formula	space group	functional	result
spinel ZnIn2O4	-	WC	volume of the conventional unit cell 709.9 Å³; number of atoms in the cell 56
InN	P-6m2	DFT-PBEsol	volume of the conventional unit cell (2 atoms) 26.05 Å³; volume per atom 13.02 Å³
LaAu2InGe	P4/nmm	DFT (r2SCAN)	volume of the conventional unit cell (10 atoms) 223.4 Å³
Mg4IrCu3	P4/mmm	r2SCAN+SOC	volume of the conventional unit cell (Z = 1) 120.3 Å³
Cd4STeSe2	Pm	Stillinger-Weber (force field)	volume of the conventional unit cell (8 atoms) 227.1 Å³
LaMn2Si2	I4/mmm	DFT (r2SCAN)	volume of the conventional unit cell (Z = 2) 184.9 Å³; volume per atom 18.49 Å³
Cu4GeSb3	Pm-3m	DFT-PBEsol	volume of the conventional unit cell (Z = 1) 146.2 Å³; volume per atom 18.27 Å³
vacancy-ordered double perovskite Cs2TeCl6	Fm-3m	DFT (r2SCAN)	volume of the conventional unit cell (36 atoms) 1173 Å³; volume per atom 32.57 Å³
NiCu2Sn2	P-6m2	HSE12s	volume of the conventional unit cell (Z = 1) 81.84 Å³
Zn3P2	R-3c	PET-MAD-S 1.6 (machine-learned potential)	volume of the conventional unit cell (hexagonal axes) 519.4 Å³; number of formula units Z 6
A-La2O3	-	DFT-PBEsol	volume of the conventional unit cell (5 atoms) 79.81 Å³; volume per atom 15.96 Å³
SbAs	Pm-3m	DFT-PBE	volume of the conventional unit cell (Z = 1) 45.95 Å³; volume per atom 22.98 Å³